Calculated properties

compound & symmetry & system & method & remark & result & observed \\
\hline
ScTi2 & Cmcm & - & r²SCAN & - & average Sc Bader charge 1.01 e; average Ti Bader charge -0.50 e & - \\
BiGa2Se4 & P4/nnc & temperature: 300, mass of: Se, mass: 32.1 & Boltzmann equation in r²SCAN+rVV10, with Se's mass set to 32.1 & - & κl,avg (300 K, BTE, r2SCAN, mass of one element modified) 3.72 W/(m·K); largest principal value of the r2SCAN BTE lattice thermal conductivity tensor at 300 K with the mass of one element artificially altered 5.75 W/(m·K); lattice thermal conductivity along the least conductive direction at 300 K (BTE, r2SCAN, one element's atomic mass modified) 2.70 W/(m·K); lattice thermal conductivity anisotropy κ_max/κ_min at 300 K with one element's mass changed (BTE, r2SCAN) 2.13; isotopically pure average lattice thermal conductivity at 300 K (r2SCAN, BTE, one element's mass changed) 3.83 W/(m·K); mean phonon Γ/ω at 300 K (r2SCAN BTE, atomic mass of one species altered) 1.53 % & - \\
film of cubic HfN(100) on cubic LiBr(100) & - & - & r²SCAN+rVV10 & this method failed a lab check: work of separation & interface separation energy 0.49 J/m² & - \\
xenotime YPO4 & - & (101) facet, Y termination above 2 O, from the bulk band edges & HSE06 & - & valence band maximum below the vacuum level 6.31 eV & - \\
MgMn2(PO4)2 & P-1 & - & r²SCAN+U & - & RMS atomic displacement (P, a axis, 298 K) 0.070 Å; r.m.s. amplitude of vibration of phosphorus parallel to the b axis at 298 K 0.075 Å; root-mean-square displacement of phosphorus along the c axis at 298 K 0.075 Å; RMS atomic displacement (O, a axis, 298 K) 0.092 Å; r.m.s. amplitude of vibration of oxygen parallel to the b axis at 298 K 0.093 Å; root-mean-square displacement of oxygen along the c axis at 298 K 0.095 Å & - \\
NiVTe & P-3m1 & - & r²SCAN+rVV10 & - & interband contribution to ε2 at 3 eV 10; interband contribution to ε2 at 5 eV 7.6 & - \\
AgGeSb2 & Pm & - & r²SCAN+rVV10 & - & volume 25.1 Å3/atom & - \\
film of bcc W(110) on triclinic HfZrO4(101) [baddeleyite (-101)], coincidence cell 3 & - & - & r²SCAN+rVV10 & - & minimum interfacial distance 1.90 Å; interface dipole Δ 1.19 eV & - \\
Ti3AlC2 & P63/mmc & - & r²SCAN0 & - & c33 354 GPa; c44 143 GPa; c66 172 GPa & - \\
YNb2Ru3 & P4/mmm & - & r²SCAN & - & bulk modulus (K) 174 GPa & - \\
ZrSiO4 & I41/amd & temperature: 300 & r²SCAN & - & lattice contribution to the c-axis thermal conductivity at 300 K from Boltzmann transport theory at the r2SCAN level 24.14 W/(m·K) & thermal conductivity = 4.05 W/(m K) (zircon, single crystal, along c, 311 K, natural mineral, high vacuum apparatus) \\
Mg2SiS4 & I-42m & - & r²SCAN & - & Vzz(S) 10.5 ×10²¹ V/m²; S quadrupolar asymmetry parameter ηQ 0.46; S NQCC (absolute value) 17.6 MHz; highest NQR transition frequency for S 9.09 MHz & - \\
Ti9In2Ga & P4/mmm & - & r²SCAN & - & interband contribution to ε2 at 3 eV 14; interband contribution to ε2 at 5 eV 6.1 & - \\
V3Re & Fm-3m & (331) facet & r²SCAN & - & specific surface energy 3.25 J/m² & - \\
ordered Hg0.5Zn0.5Se & Pmn21 & - & r²SCAN+rVV10 & - & highest lattice vibrational frequency 229 cm⁻¹; highest long-wavelength LO phonon frequency ωLO 229 cm⁻¹; first moment of the normalized phonon density of states 127 cm⁻¹; Debye temperature from the mean phonon frequency 243 K; max. phononic bandgap width 0 cm⁻¹; E_ZPE 23.6 meV atom⁻¹ & - \\
Ag2GeF8 & C2/m & - & r²SCAN+rVV10 & - & elastic constant C11 150 GPa; elastic constant C12 22.1 GPa; elastic constant C13 28.5 GPa; elastic constant C22 129 GPa; elastic constant C23 49.2 GPa; elastic constant C33 91.9 GPa & - \\
Hf2TiSiO8 & P2/m & P = 6 GPa & rev-vdW-DF2 & doubtful & CBM effective mass 1.32 m0 & - \\
Mg4PdPtH8 & Cmmm & - & TM & doubtful: it includes the strain energy of another functional's geometry & excess enthalpy over a mechanical mixture of I4/mmm Mg2PdH4 and I4/mmm Mg2PtH4 -0.513 meV atom⁻¹ & - \\
BiZr2Se6 & C2/m & - & r²SCAN+rVV10 & - & Zr 4d partial density of states at the Fermi level per eV per Zr atom 0.077; Bi 6s partial density of states at the Fermi level per eV per Bi atom 0.081; Bi 6p partial density of states at the Fermi level per eV per Bi atom 0.040; Se 4p partial density of states at the Fermi level per eV per Se atom 0.38 & - \\
La2Rh3Zn & R-3m & - & GGA-PBEsol & - & density of states within about 0.2 eV of the Fermi energy 0.507 states/eV per atom; Voigt–Reuss–Hill shear modulus 38.97 GPa; E_VRH 106.1 GPa; c11 189.2 GPa; c12 74.00 GPa; c13 102.0 GPa & - \\
Sr3GeSe4 & Pmn21 & - & r²SCAN+rVV10 & - & electron effective mass me* along the b direction 0.24 m0; effective electron mass in the c direction 0.25 m0 & - \\
FeGa3O6 & R3m & - & r²SCAN+rVV10 & - & formation energy -1.90 eV/atom & - \\
La8RuSn2 & C2/m & - & r²SCAN & - & interband contribution to ε2 at 0.5 eV 76; interband contribution to ε2 at 0.75 eV 50; interband contribution to ε2 at 1 eV 38; interband contribution to ε2 at 1.25 eV 32; interband contribution to ε2 at 1.5 eV 25; interband contribution to ε2 at 2 eV 22 & - \\
BaCdOPo & P63mc & +1.5% biaxial strain parallel to (10-10) & r²SCAN & - & lowest zone-center optical phonon frequency (negative if imaginary) 26.84 cm⁻¹ & - \\